First-principles data

Q: What does r2SCAN+rVV10 give for Na3AuTe2Br12 (space group P-1)?
A: The total magnetic moment is 0.00 μB per formula unit.

Q: What does r²SCAN give for CdSeO3 (space group Pnma, orthorhombic)?
A: The total magnetic moment is 0.00 μB per formula unit.